Computed values

SiBiP (space group P3m1) | r2SCAN+rVV10 | energy above hull 46 meV/atom | cohesive energy 3.71 eV/atom | states at Fermi level 0.15 per eV per atom | unenhanced Sommerfeld coefficient 1.05 mJ/(mol K²) | density 5.99 g/cm³ | formation energy with spin-orbit coupling -0.057 eV/atom
Ba$_3$Co$_2$RuO$_9$ (barium cobalt ruthenium oxide) (space group Cm) | r2SCAN+U | vibrational entropy (50 K) 28 J/(mol K) | vibrational entropy (100 K) 94 J/(mol K) | vibrational entropy (200 K) 225 J/(mol K) | vibrational entropy (298 K) 333 J/(mol K) | vibrational entropy (600 K) 562 J/(mol K) | vibrational entropy (1000 K) 746 J/(mol K)
Sr2Fe2OSe2F2 (space group I4/mmm) | r2SCAN | isochoric heat capacity (50 K) 59.4 J/(mol K) | isochoric heat capacity (100 K) 132.3 J/(mol K) | isochoric heat capacity (200 K) 189.9 J/(mol K) | isochoric heat capacity (298 K) 207.0 J/(mol K) | isochoric heat capacity (600 K) 219.6 J/(mol K) | isochoric heat capacity (1000 K) 223.2 J/(mol K)
C$_8$H$_8$N$_2$Na$_2$O$_{14}$U (space group P$\bar{1}$) | r2SCAN+U | vibrational entropy (50 K) 49 J/(mol K) | vibrational entropy (100 K) 158 J/(mol K) | vibrational entropy (200 K) 368 J/(mol K) | vibrational entropy (298 K) 539 J/(mol K) | vibrational entropy (600 K) 934 J/(mol K) | vibrational entropy (1000 K) 1292 J/(mol K)
HgMnF2 (space group R-3m) | r2SCAN+U+rVV10 | energy above hull 156 meV/atom | states at Fermi level 0.013 per eV per atom | unenhanced Sommerfeld coefficient 0.12 mJ/(mol K²) | density 6.35 g/cm³ | formation energy with spin-orbit coupling -2.037 eV/atom
amorphous Sb$_{50}$Se$_{25}$S$_{25}$ (at.%) | r2SCAN+rVV10 (remark: a learned potential made the glass) | vibrational entropy at 300 K 5.09 k_B per atom | zero-point energy 25.2 meV/atom
intermetallic TiV$_2$Pt (space group Ama2) | r2SCAN | energy above hull 7 meV/atom | cohesive energy 5.50 eV/atom | states at Fermi level 0.61 per eV per atom | unenhanced Sommerfeld coefficient 5.76 mJ/(mol K²) | density 9.95 g/cm³ | formation energy with spin-orbit coupling -0.581 eV/atom
intermetallic La$_2$Rh$_2$Al (space group Immm) | r2SCAN | energy above hull 28 meV/atom | cohesive energy 5.28 eV/atom | states at Fermi level 0.67 per eV per atom | unenhanced Sommerfeld coefficient 7.90 mJ/(mol K²) | density 7.60 g/cm³